First-principles data

compound & symmetry & method & result \\
\hline
orthorhombic SnInTi6 & Amm2 & r2SCAN & electric field gradient V_zz at In 1.09 ×10²¹ V/m²; In-site field-gradient asymmetry parameter 0.08; modulus of the indium nuclear quadrupole coupling e²Qq/h 20.4 MHz; frequency of the uppermost In NQR line 3.40 MHz; electric field gradient V_zz at Sn 2.21 ×10²¹ V/m²; Sn-site field-gradient asymmetry parameter 0.47 \\
cubic PdNi6Y12 & Im-3 & r2SCAN & electric field gradient V_zz at Pd 0.00 ×10²¹ V/m² \\
tetragonal MnCrTa4 & P4/mmm & r2SCAN & electric field gradient V_zz at Cr 1.31 ×10²¹ V/m²; Cr-site field-gradient asymmetry parameter 0.00; modulus of the chromium nuclear quadrupole coupling e²Qq/h 4.73 MHz; frequency of the uppermost Cr NQR line 2.37 MHz; electric field gradient V_zz at Mn -0.94 ×10²¹ V/m²; Mn-site field-gradient asymmetry parameter 0.00 \\
CsFeScTe3 & P21/m & r2SCAN+rVV10 & electric field gradient V_zz at Cs -6.25 ×10²¹ V/m²; Cs-site field-gradient asymmetry parameter 0.77; modulus of the cesium nuclear quadrupole coupling e²Qq/h 0.519 MHz; frequency of the uppermost Cs NQR line 0.104 MHz; electric field gradient V_zz at Fe -5.23 ×10²¹ V/m²; Fe-site field-gradient asymmetry parameter 0.95 \\
Ba2Sr3Al5Ge & P-6m2 & r2SCAN & electric field gradient V_zz at Ba -1.92 ×10²¹ V/m²; Ba-site field-gradient asymmetry parameter 0.00; modulus of the barium nuclear quadrupole coupling e²Qq/h 10.9 MHz; frequency of the uppermost Ba NQR line 5.47 MHz; electric field gradient V_zz at Ge 2.08 ×10²¹ V/m²; Ge-site field-gradient asymmetry parameter 0.00 \\
tetragonal BiGa3Au4Ba2 & P-4m2 & r2SCAN & electric field gradient V_zz at Ba -2.30 ×10²¹ V/m²; Ba-site field-gradient asymmetry parameter 0.46; modulus of the barium nuclear quadrupole coupling e²Qq/h 13.1 MHz; frequency of the uppermost Ba NQR line 6.79 MHz; electric field gradient V_zz at Bi -33.9 ×10²¹ V/m²; Bi-site field-gradient asymmetry parameter 0.00 \\
Rb2US2Cl4 & C2/m & r2SCAN+rVV10 & electric field gradient V_zz at Rb 0.58 ×10²¹ V/m²; Rb-site field-gradient asymmetry parameter 0.64; modulus of the rubidium nuclear quadrupole coupling e²Qq/h 1.88 MHz; frequency of the uppermost Rb NQR line 1.00 MHz; electric field gradient V_zz at U -4.47 ×10²¹ V/m²; U-site field-gradient asymmetry parameter 0.43 \\
orthorhombic Cr2O5 (dichromium pentoxide) & Pmmn & r2SCAN+U+rVV10 & electric field gradient V_zz at Cr 10.7 ×10²¹ V/m²; Cr-site field-gradient asymmetry parameter 0.50; modulus of the chromium nuclear quadrupole coupling e²Qq/h 38.8 MHz; frequency of the uppermost Cr NQR line 20.2 MHz \\
triclinic NaBaP3O9·3H2O & P-1 & r2SCAN & electric field gradient V_zz at Na -0.32 ×10²¹ V/m²; Na-site field-gradient asymmetry parameter 0.16; modulus of the sodium nuclear quadrupole coupling e²Qq/h 0.800 MHz; frequency of the uppermost Na NQR line 0.402 MHz; electric field gradient V_zz at Ba -3.79 ×10²¹ V/m²; Ba-site field-gradient asymmetry parameter 0.40 \\
tetragonal CuPdYSi2 & I-4m2 & r2SCAN & electric field gradient V_zz at Cu 0.08 ×10²¹ V/m²; Cu-site field-gradient asymmetry parameter 0.00; modulus of the copper nuclear quadrupole coupling e²Qq/h 0.428 MHz; frequency of the uppermost Cu NQR line 0.214 MHz; electric field gradient V_zz at Si 0.66 ×10²¹ V/m²; Si-site field-gradient asymmetry parameter 0.63 \\
orthorhombic K2BaCu(NO2)6 (potassium barium hexanitrocuprate(II)) & Fmmm & r2SCAN+U & electric field gradient V_zz at K -0.51 ×10²¹ V/m²; K-site field-gradient asymmetry parameter 0.61; modulus of the potassium nuclear quadrupole coupling e²Qq/h 0.740 MHz; frequency of the uppermost K NQR line 0.392 MHz; electric field gradient V_zz at Ba -3.90 ×10²¹ V/m²; Ba-site field-gradient asymmetry parameter 0.09 \\
tetragonal Au2ZnF8 & P4/mcc & r2SCAN & electric field gradient V_zz at Zn 1.37 ×10²¹ V/m²; Zn-site field-gradient asymmetry parameter 0.00; modulus of the zinc nuclear quadrupole coupling e²Qq/h 4.04 MHz; frequency of the uppermost Zn NQR line 1.21 MHz; electric field gradient V_zz at F 22.2 ×10²¹ V/m²; F-site field-gradient asymmetry parameter 0.20 \\
monoclinic PuY2Tl3Se6 & C2/m & r2SCAN+rVV10 & electric field gradient V_zz at Y 0.93 ×10²¹ V/m²; Y-site field-gradient asymmetry parameter 0.07 \\
orthorhombic TiCu3O4 & Pnnm & r2SCAN+U & electric field gradient V_zz at Ti -2.66 ×10²¹ V/m²; Ti-site field-gradient asymmetry parameter 0.45; modulus of the titanium nuclear quadrupole coupling e²Qq/h 15.9 MHz; frequency of the uppermost Ti NQR line 3.33 MHz \\
ErZnIn & P63/mmc & r2SCAN & electric field gradient V_zz at Zn 5.18 ×10²¹ V/m²; Zn-site field-gradient asymmetry parameter 0.00; modulus of the zinc nuclear quadrupole coupling e²Qq/h 15.3 MHz; frequency of the uppermost Zn NQR line 4.58 MHz; electric field gradient V_zz at In 8.32 ×10²¹ V/m²; In-site field-gradient asymmetry parameter 0.00 \\
MgTi2Si4O12 & P1 & r2SCAN+U & electric field gradient V_zz at Mg -2.06 ×10²¹ V/m²; Mg-site field-gradient asymmetry parameter 0.82; modulus of the magnesium nuclear quadrupole coupling e²Qq/h 9.92 MHz; frequency of the uppermost Mg NQR line 2.70 MHz \\